| compound | space group | theory | result |
|---|---|---|---|
| La2TeI2 | #166 | optB86b-vdW | unit-cell volume (hexagonal axes) 571.4 Å³; number of atoms in the cell 15 |
| Rb2Li2PaSe4 | #12 | r²SCAN+rVV10 | unit-cell volume 496.6 Å³; number of atoms in the cell 18 |
| CaPbV2O8 | #58 | r²SCAN+U | unit-cell volume (24 atoms) 353.8 Å³ |
| Ti2Si2MoC5 | #156 | DFT-r2SCAN | unit-cell volume 119.8 Å³; number of formula units Z 1 |
| YNiGe2 | Cmcm | DFT-r2SCAN | unit-cell volume 281.1 Å³; number of atoms in the cell 16 |
| KTlIn2TeSe3 | #127 | r²SCAN+rVV10 | unit-cell volume 935.0 Å³; number of formula units Z 4 |
| YHfCo2 | #123 | DFT-r2SCAN | unit-cell volume 69.76 Å³; number of atoms in the cell 4 |
| MgTa2S6 | #44 | DFT-HSE06 | unit-cell volume 389.2 Å³; number of atoms in the cell 18; volume per atom 21.62 Å³ |
| Au3TaSe2Te2 | #35 | DFT-r2SCAN | unit-cell volume (16 atoms) 472.3 Å³ |
| ScIn2AlN4 | #6 | PET-MAD-S 1.6 (machine-learned potential) | unit-cell volume 111.0 Å³; number of atoms in the cell 8 |
| Ta7VAu4 | #107 | DFT-HSE06 | unit-cell volume 415.5 Å³; number of atoms in the cell 24 |
| CsRbPtH4 | #119 | DFT-r2SCAN | unit-cell volume (Z = 2) 318.0 Å³ |